Computed values

Compound & Space group & Theory & Result \\
\hline
NaTlSb4 & C2 & r2SCAN+rVV10 & volume of the conventional unit cell (12 atoms) 379.8 Å³; volume per atom 31.65 Å³ \\
Zn5S4Se & Immm & LDA & volume of the conventional unit cell 318.5 Å³; number of formula units Z 2 \\
Bi3Mo4As3Te8 & P3 & r2SCAN+rVV10 & volume of the conventional unit cell (18 atoms) 529.4 Å³ \\
Gd4Cr4O11 & P1 & r2SCAN+U & volume of the conventional unit cell 223.8 Å³; number of formula units Z 1 \\
Mn2Co4GaAl & P4/mmm & r²SCAN & volume of the conventional unit cell 91.12 Å³; number of atoms in the cell 8 \\
Hf8ON2 & C2/m & r²SCAN & volume of the conventional unit cell (Z = 2) 368.3 Å³ \\
CdHgSe2 & R3m & Stillinger-Weber (force field) & volume of the conventional unit cell (hexagonal axes) 335.0 Å³; number of formula units Z 3 \\
SnPbO2 & Cm & LDA & volume of the conventional unit cell (Z = 4) 277.7 Å³ \\
ZrPt3S8 & P-3m1 & rev-vdW-DF2 & volume of the conventional unit cell (Z = 1) 230.5 Å³ \\
Be3ZnTe4 & P-43m & r²SCAN & volume of the conventional unit cell 192.7 Å³; number of formula units Z 1 \\
SiGe & Pnnm & HSE & volume of the conventional unit cell (8 atoms) 170.7 Å³ \\
strontium zinc oxide (SrZnO2) & Pnma & r2SCAN+D3(BJ) & volume of the conventional unit cell 216.9 Å³; number of atoms in the cell 16 \\
La6Ac2O10NF & P2/m & r²SCAN & volume of the conventional unit cell (Z = 1) 343.0 Å³ \\
Hf8C5 & R-3m & SevenNet-l3i5 (machine-learned potential) & volume of the conventional unit cell (hexagonal axes, 39 atoms) 605.4 Å³ \\
NdCoSi2 & Cmcm & r²SCAN & volume of the conventional unit cell 273.9 Å³; number of formula units Z 4 \\
LiHgB3O6 & P-1 & HSE & volume of the conventional unit cell (Z = 2) 301.0 Å³ \\
MgTiN2 & Pnma & r²SCAN & volume of the conventional unit cell 183.0 Å³; number of formula units Z 4 \\
In5N2PSb2 & Cm & rev-vdW-DF2 & volume of the conventional unit cell (Z = 2) 495.1 Å³ \\
Ba6HfO8 & Fm-3m & PET-MAD-S 1.6 (machine-learned potential) & volume of the conventional unit cell (60 atoms) 1241 Å³; volume per atom 20.68 Å³ \\
Hg2I3Br & Cm & r2SCAN+rVV10 & volume of the conventional unit cell 449.6 Å³; number of atoms in the cell 12 \\
PtAl3 & R-3m & HSE12s & volume of the conventional unit cell (hexagonal axes) 188.0 Å³; number of atoms in the cell 12 \\
CdMo3Se4 & P-1 & r²SCAN & volume of the conventional unit cell 336.2 Å³; number of atoms in the cell 16 \\
Fe3GaSi2 & P6/mmm & HSE & volume of the conventional unit cell 84.58 Å³; number of atoms in the cell 6 \\
Ti3VSi4 & Pmmm & GGA-PBE & volume of the conventional unit cell (Z = 1) 114.6 Å³ \\